Calculations on GaCuTeSe in Cc with r2SCAN yield a thermal-expansion term (dE_g/dT)_TE at room temperature of -0.14 meV/K, a band gap shift due to zero-point lattice expansion of -22 meV and a lattice-expansion term of the band-gap renormalisation at room temperature of -50 meV. Calculations on chalcopyrite Ga0.5Al0.5As with r2SCAN yield a thermal-expansion term (dE_g/dT)_TE at room temperature of -0.13 meV/K, a band gap shift due to zero-point lattice expansion of -28 meV and a lattice-expansion term of the band-gap renormalisation at room temperature of -46 meV.